Simulation summary

HfTiPd4Zn2 (P4/mmm, No. 123) was studied in r2SCAN, where its plasma frequency equals 4.77 eV, its rms Fermi velocity equals 4.76 ×10⁵ m/s, its resistivity times mean free path equals 10.7 ×10⁻¹⁶ Ω m², its lowest plasma frequency equals 4.75 eV, its highest plasma frequency equals 4.81 eV and its resistivity times mean free path along best axis equals 10.6 ×10⁻¹⁶ Ω m².

Within r2SCAN, Hf2GaBi3 (P-4m2, No. 115) is found to have a plasma frequency of 3.92 eV, a rms Fermi velocity of 5.84 ×10⁵ m/s, a resistivity times mean free path of 20.4 ×10⁻¹⁶ Ω m², a lowest plasma frequency of 2.53 eV, a highest plasma frequency of 4.45 eV and a resistivity times mean free path along best axis of 16.1 ×10⁻¹⁶ Ω m².